| compound | symmetry | theory | r²SCAN-calculated harmonic lattice heat capacity Cv at 298 K [J/(mol K)] |
|---|---|---|---|
| Mg5Ta4O15 | P1, no. 1 | r²SCAN, harmonic, at constant volume | 442 |